Simulation summary

formula; symmetry; system; functional; remark; result
MgO; Fm-3m; B on Mg's site next to Ga on Mg's site; HSE06 hybrid DFT; B_Mg–Ga_Mg(-2) has rearranged away from the named sites; binding energy (positive if they attract) (B_Mg(-1) + Ga_Mg(-1) → B_Mg–Ga_Mg(-2)) 1.49 eV
Si2N2O; Cmc21; vacancy of Si next to interstitial H; HSE06 hybrid DFT; "the host may rearrange around v_Si(-2); v_Si can rearrange into a lower defect"; binding energy (positive if they attract) (Fermi level at mid-gap) 3.74 eV
wurtzite GaN; P6_3mc; O atom occupying a N lattice site adjacent to a P atom occupying a N lattice site; HSE06 hybrid DFT; -; binding energy (positive if they attract) (O_N(+1) + P_N(0) → O_N–P_N(+1)) 0.06 eV
monoclinic HfO2; P21/c; Ca on Hf's site next to interstitial H; HSE06 hybrid DFT; "the host may rearrange around Ca_Hf–H_i(+1); the host may rearrange around Ca_Hf(0)"; binding energy (positive if they attract) (Ca_Hf(0) + H_i(+1) → Ca_Hf–H_i(+1)) 0.24 eV
wurtzite AlN; P6_3mc; Y atom occupying an Al lattice site adjacent to a Zn atom occupying an Al lattice site; HSE06 hybrid DFT; -; "binding energy (positive if they attract) (Y_Al(0) + Zn_Al(+1) → Y_Al–Zn_Al(+1)) 0.26 eV; binding energy (positive if they attract) (Y_Al(0) + Zn_Al(0) → Y_Al–Zn_Al(0)) 0.22 eV; binding energy (positive if they attract) (Y_Al(0) + Zn_Al(-1) → Y_Al–Zn_Al(-1)) 0.04 eV"
zincblende GaAs; F-43m; Ga antisite on the As site adjacent to a Sn atom occupying a Ga lattice site; r2SCAN meta-GGA; Ga_As–Sn_Ga(0) can rearrange into a lower defect; binding energy (positive if they attract) (Ga_As(-1) + Sn_Ga(+1) → Ga_As–Sn_Ga(0)) 0.77 eV
4H-SiC; P63mc; Cl on C's site next to interstitial N; HSE06 hybrid DFT; N_i can rearrange into a lower defect; "binding energy (positive if they attract) (Cl_C(+1) + N_i(-1) → Cl_C–N_i(0)) 2.71 eV; binding energy (positive if they attract) (Cl_C(0) + N_i(-1) → Cl_C–N_i(-1)) 2.26 eV"
wurtzite ZnO; P63mc; Sn on Zn's site next to a vacancy of O; PBE0; Sn_Zn–v_O(+4) may not be converged; binding energy (positive if they attract) (Sn_Zn(+2) + v_O(+2) → Sn_Zn–v_O(+4)) -2.12 eV
ZrHfO4; Pc; Al atom occupying a Hf lattice site adjacent to an Y atom occupying a Zr lattice site, ordered mixed crystal; r2SCAN meta-GGA; the host may rearrange around Al_Hf–Y_Zr(0); binding energy (positive if they attract) (Al_Hf(0) + Y_Zr(0) → Al_Hf–Y_Zr(0)) 0.80 eV
zinc-blende InP; F-43m; Sn on In's site next to a vacancy of In; r2SCAN meta-GGA; "Sn_In–v_In(+1) can rearrange into a lower defect; Sn_In–v_In can rearrange into a lower defect; v_In(0) can rearrange into a lower defect; the host may rearrange around v_In(0); v_In can rearrange into a lower defect"; binding energy (positive if they attract) (Sn_In(+1) + v_In(0) → Sn_In–v_In(+1)) 0.07 eV
diamond cubic Si; Fd-3m; Bi on Si's site next to interstitial C; HSE06 hybrid DFT; the host may rearrange around Bi_Si–C_i(0); binding energy (positive if they attract) (between neutral defects) 0.91 eV
monoclinic Ga2O3; -; F atom occupying an O lattice site adjacent to a Mg atom occupying a Ga lattice site; HSE06 hybrid DFT; -; "binding energy (positive if they attract) (Fermi level at the host's own trapped hole's level) 0.29 eV; binding energy (positive if they attract) (Fermi level at mid-gap) 0.75 eV; binding energy (positive if they attract) (Fermi level at the conduction band's bottom) 0.75 eV; binding energy (positive if they attract) (between neutral defects) 4.14 eV"
bromellite (BeO); -; H at an interstitial site adjacent to H at an interstitial site; PBE0; -; "binding energy (positive if they attract) (H_i(+1) + H_i(+1) → H_i–H_i(+2)) -0.52 eV; binding energy (positive if they attract) (H_i(-1) + H_i(+1) → H_i–H_i(0)) 2.52 eV; binding energy (positive if they attract) (H_i(-1) + H_i(-1) → H_i–H_i(-2)) -0.30 eV"
rutile SnO2; P42/mnm; Ta on Sn's site next to Zn on Sn's site; HSE06 hybrid DFT; -; "binding energy (positive if they attract) (Fermi level at mid-gap) 1.38 eV; binding energy (positive if they attract) (Fermi level at the conduction band's bottom) 1.39 eV; binding energy (positive if they attract) (between neutral defects) 2.91 eV"
zinc-blende CdTe; F-43m; As on Te's site next to a vacancy of Te; r2SCAN meta-GGA; the host may rearrange around As_Te–v_Te(-1); binding energy (positive if they attract) (As_Te(-1) + v_Te(0) → As_Te–v_Te(-1)) 0.17 eV
2H-MoS2; P63/mmc; Nb on Mo's site next to a vacancy of S; r2SCAN meta-GGA; -; "binding energy (positive if they attract) (Nb_Mo(-1) + v_S(0) → Nb_Mo–v_S(-1)) 0.06 eV; binding energy (positive if they attract) (Nb_Mo(-1) + v_S(-1) → Nb_Mo–v_S(-2)) -0.44 eV"